1. monoclinic PbScO2F in P21/m, No. 11: DFT (r2SCAN) Voigt–Reuss–Hill shear modulus 25.16 GPa, Young's modulus E in the Hill approximation 64.46 GPa, Hill-averaged Poisson ratio 0.281, polycrystalline P-wave velocity 3.571 km s⁻¹, S-wave velocity of the polycrystalline material 1.971 km s⁻¹